Ni3FeB2 (Fmm2, #42) / DFT-r2SCAN / elastic stiffness constant C44: 87.5 GPa / elastic stiffness constant C55: 110 GPa / elastic stiffness constant C66: 115 GPa
NpInCsSe3 (P2_1/m, #11) / r2SCAN+rVV10 / per-atom electron population of the occupied Cs(5p) states: 6.0 / occupied Cs 5p band centre relative to E_F: -9.20 eV / per-atom electron population of the occupied In(5s) states: 1.2 / occupied In 5s band centre relative to E_F: -5.13 eV / per-atom electron population of the occupied In(5p) states: 1.6 / per-atom electron population of the occupied Np(6d) states: 2.1
Ni1.167Zn1.833V2O8 (Cmce), random alloy / DFT-HSE06 / calculated energy gap: 4.12 eV
La5Li5Si4N12 (100) (P-4b2, #117), top layer Si, then LiN / DFT-r2SCAN / height of occupied surface states above the valence-band maximum (VBM): 0.27 eV / energy separation of unfilled surface states below the conduction-band bottom: 0.13 eV / directionally averaged tensile surface stress: 0.7 N/m
Mg2SrBa (Cm, #8) / DFT-r2SCAN / Drude plasma frequency: 3.27 eV / RMS Fermi velocity: 4.53 ×10⁵ m/s / ρ_0λ product: 22.5 ×10⁻¹⁶ Ω m² / lowest plasma frequency ω_p: 2.77 eV / maximum Drude plasma frequency: 3.72 eV / best-axis ρλ: 18.6 ×10⁻¹⁶ Ω m²
AlBe2CuS4 (Pmn2_1, #31), P_{S} / the study of a defect (r2SCAN, along one configuration coordinate) / width of the acceptor-related luminescence band at room temperature: 0.30 eV / total Huang-Rhys (HR) factor of the defect centre: 4.1
SrCF (C2/m) / DFT-r2SCAN / maximum phonon frequency: 1933 cm-1 / ⟨ω_ph⟩: 301 cm-1 / Debye temperature from the mean phonon frequency: 578 K / largest gap in the phonon spectrum: 1556 cm-1 / ZPE: 56.0 meV per atom / constant-volume specific heat (Cv, 298 K): 0.544 J/g·K
CrS2 (P-3m1, #164), double counting: fixed, bands: r2scan, kelvin: 600 / r2SCAN+DMFT at 600 K with a fixed double counting / spectral weight on magnetic ions normalised to the total at the poorer edge of the DMFT energy gap, assigned 0 if there is no gap or a broad band sets it: 0.00 %
ZnPd2Mg3Y3 (P-62m, #189) / DFT-r2SCAN / real part of the dielectric constant at a wavelength of 633 nm: -9.1 / imaginary part of the dielectric constant at a wavelength of 633 nm: 18
Sc8Te7 (I4/mmm, #139) / r2SCAN+rVV10 / maximum local moment m_max: 0.49 Bohr magnetons / saturation magnetisation μ_0M_s: 0.00 T / modulus of the electron spin polarization P(E_F): 0.00 % / energy change from FM to the most stable non-FM ordering: -26 meV per magnetic atom
Zr2Ir6B (P4/mmm) / DFT-r2SCAN / electronic DOS in a window of about ±0.4 eV centered on the Fermi energy: 0.372 states/eV per atom
ZnPb3S3Se (P3m1, #156) / DFT (LDA) / electron band mass: 0.45 mₑ
Y5O7 (C2/m, #12) / HISS / electronic DOS in a window of about ±0.4 eV centered on the Fermi energy: 0.095 states/eV per atom
PrCoAl4 (Pmma), holes / r2SCAN + SOC (remark: The undoped crystal's own electrons and holes change the coefficient by 10 μV/K or more up to 10²¹ per cm³ at 300 K, up to 10²¹ at 600 K and up to 10²¹ at 900 K, and the second set's often at heavier doping and lower temperature too. Those values, of which some even have their sign reversed, hang on the overlap, and on giving electrons and holes the same relaxation time. In the DFT code and without spin-orbit coupling, HSE06 gives these bands no gap) / peak τ-scaled power factor σS²/τ at 300 K: 0.43 ×10¹⁰ W/(m K² s) / peak τ-scaled power factor σS²/τ at 600 K: 1.3 ×10¹⁰ W/(m K² s) / peak τ-scaled power factor σS²/τ at 900 K: 2.4 ×10¹⁰ W/(m K² s)
SrNiF6(10-10) (R-3m) grown on Rb2O(100) (Fm-3m) / r2SCAN+rVV10 / ideal work of separation: 1.82 J/m2 / shortest film–substrate distance: 2.67 Å / interfacial dipole energy: 5.87 eV
Ga5O8H (P6_3mc, #186), electron carriers / HSE06 + SOC / Seebeck coefficient at 300 K and a carrier concentration of 1e+18 cm⁻³: -331 uV/K / Seebeck coefficient at 300 K and a carrier concentration of 1e+19 cm⁻³: -150 uV/K / Seebeck coefficient at 300 K and a carrier concentration of 1e+20 cm⁻³: -40 uV/K